First-principles data

We ran DFT (r2SCAN) on Na₂PbC₄O₈ (space group C2/c) and found that its density is 3.84 g/cm³, its energy above competing phases is 46 meV/atom and its cohesive energy is 5.36 eV/atom.

We ran r2SCAN + SOC on HfSe₃ (space group P2₁/m) (remark: The undoped crystal's own electrons and holes change the coefficient by 10 μV/K or more up to 10¹⁹ per cm³ at 600 K and up to 10²⁰ at 900 K, and the second set's often at heavier doping and lower temperature too. Those values, of which some even have their sign reversed, hang on the gap, and on giving electrons and holes the same relaxation time. r2SCAN usually makes a gap too narrow. HSE06 gives these bands a gap of 0.79 eV) and found that its undoped Seebeck coefficient (best conducting, 300 K) is -775 μV/K, its undoped Seebeck coefficient (best conducting, 600 K) is -507 μV/K, its undoped Seebeck coefficient (best conducting, 900 K) is -410 μV/K, its undoped Seebeck coefficient (second, 300 K) is 820 μV/K, its undoped Seebeck coefficient (second, 600 K) is 486 μV/K and its undoped Seebeck coefficient (second, 900 K) is 381 μV/K.

We ran r2SCAN+rVV10 with HSE06 band edges on an orthorhombic AlGaN₂(010) [wurtzite (10-10)]/orthorhombic Sr₃As₄(010) stack, coincidence cell 2 and found that its valence offset (film less substrate) is -1.50 eV and its conduction offset (film less substrate) is 1.75 eV.

When the (0 1 0) surface of SnZnMn₂ (space group Cmcm) is calculated with r2SCAN+rVV10, the surface energy is 1.00 J/m2.